Formula  Symmetry  Functional  Result
I2Cl  C2  r²SCAN+SOC  valence spin splitting 220 meV; conduction spin splitting 87 meV; conduction spin splitting coefficient α 0.69 eV Å
RbLi(NH2)2  Pnma  r²SCAN+SOC  valence spin splitting 0.00 meV; valence spin splitting coefficient α 0.00 eV Å; conduction spin splitting 0.00 meV; conduction spin splitting coefficient α 0.00 eV Å
Ba₅P₂OS  Cmc2₁  r²SCAN+SOC  valence spin splitting 0.00 meV; valence spin splitting coefficient α 0.08 eV Å; conduction spin splitting 0.00 meV
ZnO  P6₃mc  r²SCAN+SOC  valence spin splitting 0.00 meV; conduction spin splitting 0.00 meV
Ba₂YAg₅Se₆  C2/m  r²SCAN+SOC  valence spin splitting 0.00 meV; valence spin splitting coefficient α 0.00 eV Å; conduction spin splitting 0.00 meV; conduction spin splitting coefficient α 0.00 eV Å
C₁₁H₁₃NO  P2₁  r²SCAN+SOC  valence spin splitting 0.00 meV; conduction spin splitting 0.00 meV
SrSiN₂  I4̄2d  r²SCAN+SOC  valence spin splitting 0.00 meV; conduction spin splitting 1 meV
K₃Sc₃ZrS₈  R3̄m  r²SCAN+SOC  valence spin splitting 0.00 meV; valence spin splitting coefficient α 0.00 eV Å; conduction spin splitting 0.00 meV; conduction spin splitting coefficient α 0.00 eV Å
langasite-type La₃Ga₅ZrO₁₄  -  r²SCAN+SOC  valence spin splitting 20 meV; valence spin splitting coefficient α 0.20 eV Å; conduction spin splitting 0.00 meV
RhF₃  C2/c  r²SCAN+SOC  valence spin splitting 0.00 meV; valence spin splitting coefficient α 0.00 eV Å; conduction spin splitting 0.00 meV; conduction spin splitting coefficient α 0.00 eV Å
C₁₆H₁₆CdN₆O₈  P1̄  r²SCAN+SOC  valence spin splitting 0.00 meV; valence spin splitting coefficient α 0.00 eV Å; conduction spin splitting 0.00 meV; conduction spin splitting coefficient α 0.00 eV Å
Hf2ON2  P1  r²SCAN+SOC  valence spin splitting 49 meV; conduction spin splitting 0.00 meV; conduction spin splitting coefficient α 0.07 eV Å
CsMoO₃(IO₃)  Pna2₁  r²SCAN+SOC  valence spin splitting 5 meV; valence spin splitting coefficient α 0.08 eV Å; conduction spin splitting 0.00 meV
Cs2RbGe2Br7  C2/m  r²SCAN+SOC  valence spin splitting 0.00 meV; valence spin splitting coefficient α 0.00 eV Å; conduction spin splitting 0.00 meV; conduction spin splitting coefficient α 0.00 eV Å
LaBiTe  Pnma  r²SCAN+SOC  valence spin splitting 0.00 meV; valence spin splitting coefficient α 0.00 eV Å; conduction spin splitting 0.00 meV; conduction spin splitting coefficient α 0.00 eV Å
Cs₂CeI₄Cl₂  C2/m  r²SCAN+SOC  valence spin splitting 0.00 meV; valence spin splitting coefficient α 0.00 eV Å; conduction spin splitting 0.00 meV; conduction spin splitting coefficient α 0.00 eV Å
CaBiO3  R3  r²SCAN+SOC  valence spin splitting 0.00 meV; conduction spin splitting 9 meV; conduction spin splitting coefficient α 0.09 eV Å
ordered In₁.₇₅Ga₀.₂₅O₃  C2/c  r²SCAN+SOC  valence spin splitting 0.00 meV; valence spin splitting coefficient α 0.00 eV Å; conduction spin splitting 0.00 meV; conduction spin splitting coefficient α 0.00 eV Å
boussingaultite ((NH₄)₂Mg(SO₄)₂·6H₂O)  -  r²SCAN+SOC  valence spin splitting 0.00 meV; valence spin splitting coefficient α 0.00 eV Å; conduction spin splitting 0.00 meV; conduction spin splitting coefficient α 0.00 eV Å
LaYV₂O₈  I4̄m2  r²SCAN+SOC  valence spin splitting 1 meV; conduction spin splitting 0.00 meV
V2O5  Fdd2  r²SCAN+SOC  valence spin splitting 0.00 meV; conduction spin splitting 5 meV
CsLiSO₃·2H₂O  Cm  r²SCAN+SOC  valence spin splitting 0.00 meV; conduction spin splitting 7 meV
BaCaMgF₆  P3̄1c  r²SCAN+SOC  valence spin splitting 0.00 meV; valence spin splitting coefficient α 0.00 eV Å; conduction spin splitting 0.00 meV; conduction spin splitting coefficient α 0.00 eV Å
RbTlAl₂Br₈  R3̄  r²SCAN+SOC  valence spin splitting 0.00 meV; valence spin splitting coefficient α 0.00 eV Å; conduction spin splitting 0.00 meV; conduction spin splitting coefficient α 0.00 eV Å
RbYS₂  R3̄m  r²SCAN+SOC  valence spin splitting 0.00 meV; valence spin splitting coefficient α 0.00 eV Å; conduction spin splitting 0.00 meV; conduction spin splitting coefficient α 0.00 eV Å
Zn₂Ni₃O₈  P6₃mc  r²SCAN+SOC  valence spin splitting 0.00 meV; conduction spin splitting 0.00 meV
Cu₆GeWS₈  P6₃mc  r²SCAN+SOC  valence spin splitting 0.00 meV; valence spin splitting coefficient α 0.06 eV Å; conduction spin splitting 0.00 meV
Cs₃Ta(O₂)₄  I4̄2m  r²SCAN+SOC  valence spin splitting 0.00 meV; conduction spin splitting 0.00 meV
ordered Sr₀.₂₅Ca₀.₇₅F₂  Pm3̄m  r²SCAN+SOC  valence spin splitting 0.00 meV; valence spin splitting coefficient α 0.00 eV Å; conduction spin splitting 0.00 meV; conduction spin splitting coefficient α 0.00 eV Å
Sr3H5Br  Cmcm  r²SCAN+SOC  valence spin splitting 0.00 meV; valence spin splitting coefficient α 0.00 eV Å; conduction spin splitting 0.00 meV; conduction spin splitting coefficient α 0.00 eV Å
Be₂(BO₃)(OH)·H₂O  P1  r²SCAN+SOC  valence spin splitting 0.00 meV; conduction spin splitting 0.00 meV
La₂InN₃  C2/c  r²SCAN+SOC  valence spin splitting 0.00 meV; valence spin splitting coefficient α 0.00 eV Å; conduction spin splitting 0.00 meV; conduction spin splitting coefficient α 0.00 eV Å